Computed values

* monoclinic TlFe2S3 (space group P2_1/m): DFT-r2SCAN calculated smallest valence-to-conduction band separation at the same k-point 1.24 eV, calculated band gap with SOC 1.15 eV
* hexagonal AuScO2 (space group P6_3/mmc): DFT-HSE06 calculated smallest valence-to-conduction band separation at the same k-point 3.01 eV, calculated band gap with SOC 2.75 eV, mass density 8.22 g/cc, energy relative to competing phases 18 meV/atom